First-principles data

formula; space group; method; result
WRh2Co; Ama2, orthorhombic; GGA-PBEsol; unit-cell volume (Z = 4) 209.3 Å³
TiWCN; R3m, rhombohedral; GGA-PBE; "unit-cell volume (hexagonal axes) 122.1 Å³; number of atoms in the cell 12"
CsSbTeO6; P312, trigonal; r2SCAN+rVV10; unit-cell volume (Z = 1) 160.9 Å³
ZrMoN2; R-3m, rhombohedral; optB88-vdW; unit-cell volume (hexagonal axes, 12 atoms) 134.8 Å³
half-Heusler ErNiBi; F-43m; HSE; unit-cell volume (Z = 4) 260.2 Å³
ThOs2; P63/mmc; r²SCAN; unit-cell volume (12 atoms) 228.0 Å³
Zn(BF4)F; C2/c; r²SCAN; "unit-cell volume 334.3 Å³; number of formula units Z 4; volume per atom 11.94 Å³"
BaYNiO4; P-1, triclinic; r2SCAN+U; "unit-cell volume (28 atoms) 371.8 Å³; volume per atom 13.28 Å³"
LaCoAl5; P4/mmm; HSE; "unit-cell volume 128.2 Å³; number of atoms in the cell 7; volume per atom 18.32 Å³"
L10 NiPt; P4/mmm, tetragonal; BLYP; "unit-cell volume 28.25 Å³; number of formula units Z 1"
MgCdTe2; R3m, rhombohedral; WC; unit-cell volume (hexagonal axes, 12 atoms) 410.0 Å³
Tl4USe4; C2/m, monoclinic; r2SCAN+rVV10; "unit-cell volume (18 atoms) 546.3 Å³; volume per atom 30.35 Å³"